Computed values

| formula | symmetry | method | result | experiment |
|---|---|---|---|---|
| orthorhombic SnSr2S3F2 | Pnma, no. 62 | r2SCAN shifted to the HSE06 gap | long-wavelength index of refraction 2.11; high-frequency relative permittivity 4.44; index of refraction at 589 nm 2.19; Δn (long-wavelength limit) 0.133; double refraction for 589 nm light 0.157; V-number 17 | - |
| monoclinic GdSrLiS3 | C2/m, no. 12 | r2SCAN shifted to the HSE06 gap | long-wavelength index of refraction 2.26; high-frequency relative permittivity 5.12; index of refraction at 589 nm 2.38; Δn (long-wavelength limit) 0.055; double refraction for 589 nm light 0.068; absorption threshold for vertical transitions at α = 1 μm⁻¹ 3.01 eV | - |
| C11H11FN2O | P21 | r2SCAN+rVV10 shifted to the HSE06 gap | long-wavelength index of refraction 1.73; high-frequency relative permittivity 3.00; index of refraction at 589 nm 1.77; Δn (long-wavelength limit) 0.267; double refraction for 589 nm light 0.292; V-number 29 | - |
| Sr2AcPaSb4 | P2/m | r2SCAN+rVV10 shifted to the HSE06 gap | long-wavelength index of refraction 3.85; high-frequency relative permittivity 14.8; index of refraction at 589 nm 3.13; Δn (long-wavelength limit) 0.358; double refraction for 589 nm light 0.283; absorption threshold for vertical transitions at α = 1 μm⁻¹ 0.65 eV | - |
| CsCl-type SrTe | - | r2SCAN+rVV10 shifted to the HSE06 gap | long-wavelength index of refraction 2.66; high-frequency relative permittivity 7.06; index of refraction at 589 nm 3.09; absorption threshold for vertical transitions at α = 1 μm⁻¹ 2.19 eV; calculated onset–gap separation (E_onset − E_gap) 1.13 eV; absorption threshold for vertical transitions at α = 10 μm⁻¹ 2.43 eV | SrTe (Fm-3m): refractive index = 2.408 (at 589 nm) |
| rhombohedral Rb6GeCl8 | R-3, no. 148 | r2SCAN+rVV10 shifted to the HSE06 gap | long-wavelength index of refraction 1.69; high-frequency relative permittivity 2.85; index of refraction at 589 nm 1.72; Δn (long-wavelength limit) 0.001; double refraction for 589 nm light 0.001; V-number 29 | - |
| orthorhombic NbAsO4 | Pnna, no. 52 | r2SCAN shifted to the HSE06 gap | long-wavelength index of refraction 2.22; high-frequency relative permittivity 4.92; index of refraction at 589 nm 2.30; Δn (long-wavelength limit) 0.181; double refraction for 589 nm light 0.198; V-number 21 | - |
| monoclinic Ag2Ba2F7 | C2/m, no. 12 | r2SCAN shifted to the HSE06 gap | long-wavelength index of refraction 2.38; high-frequency relative permittivity 5.67; index of refraction at 589 nm 1.39; Δn (long-wavelength limit) 1.700; double refraction for 589 nm light 0.467; absorption threshold for vertical transitions at α = 1 μm⁻¹ 0.85 eV | - |
| PbCdCl4 | C2/m | r2SCAN+rVV10 shifted to the HSE06 gap | long-wavelength index of refraction 1.97; high-frequency relative permittivity 3.86; index of refraction at 589 nm 2.02; Δn (long-wavelength limit) 0.108; double refraction for 589 nm light 0.118; V-number 26 | - |
| CaTi2O2(PO4)2 | Fdd2 | r2SCAN shifted to the HSE06 gap | long-wavelength index of refraction 1.91; high-frequency relative permittivity 3.65; index of refraction at 589 nm 1.95; Δn (long-wavelength limit) 0.208; double refraction for 589 nm light 0.236; V-number 29 | - |
| příbramite (CuSbSe2) | - | r2SCAN+rVV10 shifted to the HSE06 gap | long-wavelength index of refraction 3.76; high-frequency relative permittivity 14.2; index of refraction at 589 nm 5.22; Δn (long-wavelength limit) 0.324; double refraction for 589 nm light 0.850; absorption threshold for vertical transitions at α = 1 μm⁻¹ 1.33 eV | - |
| trigonal Cd2Cu2Sr3Sb4 | P-3m1, no. 164 | r2SCAN+rVV10 shifted to the HSE06 gap | long-wavelength index of refraction 3.43; high-frequency relative permittivity 11.8; index of refraction at 589 nm 4.64; Δn (long-wavelength limit) 0.223; double refraction for 589 nm light 0.290; absorption threshold for vertical transitions at α = 1 μm⁻¹ 1.49 eV | - |
| orthorhombic VPaKO4 | Imma, no. 74 | r2SCAN+U shifted to the HSE06 gap | long-wavelength index of refraction 1.96; high-frequency relative permittivity 3.86; index of refraction at 589 nm 2.05; Δn (long-wavelength limit) 0.142; double refraction for 589 nm light 0.171; absorption threshold for vertical transitions at α = 1 μm⁻¹ 2.73 eV | - |
| orthorhombic CuSm2CsS4 | Cmcm, no. 63 | r2SCAN+rVV10 shifted to the HSE06 gap | long-wavelength index of refraction 2.40; high-frequency relative permittivity 5.77; index of refraction at 589 nm 2.56; Δn (long-wavelength limit) 0.130; double refraction for 589 nm light 0.203; absorption threshold for vertical transitions at α = 1 μm⁻¹ 3.16 eV | - |
| Ba3Ge4P6 | P21/m | r2SCAN+rVV10 shifted to the HSE06 gap | long-wavelength index of refraction 3.08; high-frequency relative permittivity 9.51; index of refraction at 589 nm 3.66; Δn (long-wavelength limit) 0.139; double refraction for 589 nm light 0.067; absorption threshold for vertical transitions at α = 1 μm⁻¹ 1.86 eV | - |
| orthorhombic AlLu3O6 | Cmc2_1, no. 36 | r2SCAN shifted to the HSE06 gap | long-wavelength index of refraction 1.91; high-frequency relative permittivity 3.64; index of refraction at 589 nm 1.93; Δn (long-wavelength limit) 0.017; double refraction for 589 nm light 0.018; V-number 54 | - |
| monoclinic ZrK2CsCl8 | P2/m, no. 10 | r2SCAN+rVV10 shifted to the HSE06 gap | long-wavelength index of refraction 2.50; high-frequency relative permittivity 6.24; Δn (long-wavelength limit) 1.819; double refraction for 589 nm light 1.068; absorption threshold for vertical transitions at α = 1 μm⁻¹ 1.62 eV; calculated onset–gap separation (E_onset − E_gap) 0.01 eV | - |
| trigonal Ba3Si6O12N2 | P-3, no. 147 | r2SCAN shifted to the HSE06 gap | long-wavelength index of refraction 1.70; high-frequency relative permittivity 2.89; index of refraction at 589 nm 1.72; Δn (long-wavelength limit) 0.012; double refraction for 589 nm light 0.013; V-number 67 | - |
| triclinic Ca(OH)Cl·4H2O | P-1, no. 2 | r2SCAN+rVV10 shifted to the HSE06 gap | long-wavelength index of refraction 1.57; high-frequency relative permittivity 2.46; index of refraction at 589 nm 1.58; Δn (long-wavelength limit) 0.021; double refraction for 589 nm light 0.023; V-number 61 | - |
| monoclinic BiNd2Rb3Se6 | C2/m, no. 12 | r2SCAN+rVV10 shifted to the HSE06 gap | long-wavelength index of refraction 2.45; high-frequency relative permittivity 6.01; index of refraction at 589 nm 2.65; Δn (long-wavelength limit) 0.169; double refraction for 589 nm light 0.241; V-number 8.9 | - |
| monoclinic NpBaNa2Cl8 | P2/m, no. 10 | r2SCAN+rVV10 shifted to the HSE06 gap | long-wavelength index of refraction 1.71; high-frequency relative permittivity 2.91; index of refraction at 589 nm 1.74; Δn (long-wavelength limit) 0.045; double refraction for 589 nm light 0.050; absorption threshold for vertical transitions at α = 1 μm⁻¹ 3.56 eV | - |
| TlPr(SeO3)2 | C2/c | r2SCAN shifted to the HSE06 gap | long-wavelength index of refraction 1.93; high-frequency relative permittivity 3.72; index of refraction at 589 nm 1.97; Δn (long-wavelength limit) 0.117; double refraction for 589 nm light 0.128; V-number 30 | - |
| tetragonal Ni2Gd2O5 | P4/mmm, no. 123 | r2SCAN+U shifted to the HSE06 gap | long-wavelength index of refraction 2.34; high-frequency relative permittivity 5.50; index of refraction at 589 nm 2.47; Δn (long-wavelength limit) 0.089; double refraction for 589 nm light 0.130; absorption threshold for vertical transitions at α = 1 μm⁻¹ 2.76 eV | - |
| monoclinic LaCs3F7 | Cm, no. 8 | r2SCAN shifted to the HSE06 gap | long-wavelength index of refraction 1.66; high-frequency relative permittivity 2.75; Δn (long-wavelength limit) 0.472; double refraction for 589 nm light 0.609; absorption threshold for vertical transitions at α = 1 μm⁻¹ 1.78 eV | - |
| tetragonal UCs2OI5 | I4mm, no. 107 | r2SCAN+U shifted to the HSE06 gap | long-wavelength index of refraction 1.88; high-frequency relative permittivity 3.53; index of refraction at 589 nm 1.96; Δn (long-wavelength limit) 0.002; double refraction for 589 nm light 0.009; V-number 11 | - |
| orthorhombic Ag2KCl3 | Cmcm, no. 63 | r2SCAN+rVV10 shifted to the HSE06 gap | long-wavelength index of refraction 1.76; high-frequency relative permittivity 3.08; index of refraction at 589 nm 1.79; Δn (long-wavelength limit) 0.066; double refraction for 589 nm light 0.072; V-number 29 | - |
| Rb2NaAmI6 | R-3m | r2SCAN+rVV10 shifted to the HSE06 gap | long-wavelength index of refraction 1.87; high-frequency relative permittivity 3.51; index of refraction at 589 nm 1.92; Δn (long-wavelength limit) 0.034; double refraction for 589 nm light 0.673; absorption threshold for vertical transitions at α = 1 μm⁻¹ 1.85 eV | - |
| trigonal PtNaIO6 | P-31c, no. 163 | r2SCAN shifted to the HSE06 gap | long-wavelength index of refraction 2.06; high-frequency relative permittivity 4.26; index of refraction at 589 nm 2.13; Δn (long-wavelength limit) 0.265; double refraction for 589 nm light 0.305; V-number 22 | - |
| trigonal CoBiTeO6 | P-31c, no. 163 | r2SCAN+U shifted to the HSE06 gap | long-wavelength index of refraction 2.24; high-frequency relative permittivity 5.02; index of refraction at 589 nm 2.34; Δn (long-wavelength limit) 0.039; double refraction for 589 nm light 0.044; V-number 17 | - |
| monoclinic Co3NiPbO8 | C2/m, no. 12 | r2SCAN+U shifted to the HSE06 gap | long-wavelength index of refraction 2.68; high-frequency relative permittivity 7.17; index of refraction at 589 nm 3.43; Δn (long-wavelength limit) 0.240; double refraction for 589 nm light 1.078; absorption threshold for vertical transitions at α = 1 μm⁻¹ 1.98 eV | - |
| monoclinic GeSb | C2/m, no. 12 | r2SCAN+rVV10 shifted to the HSE06 gap | long-wavelength index of refraction 4.57; high-frequency relative permittivity 20.9; index of refraction at 589 nm 4.94; Δn (long-wavelength limit) 0.121; double refraction for 589 nm light 0.174; absorption threshold for vertical transitions at α = 1 μm⁻¹ 0.64 eV | - |
| CsLi2Br2Cl | Cmcm | r2SCAN+rVV10 shifted to the HSE06 gap | long-wavelength index of refraction 1.67; high-frequency relative permittivity 2.77; index of refraction at 589 nm 1.69; Δn (long-wavelength limit) 0.014; double refraction for 589 nm light 0.015; V-number 42 | - |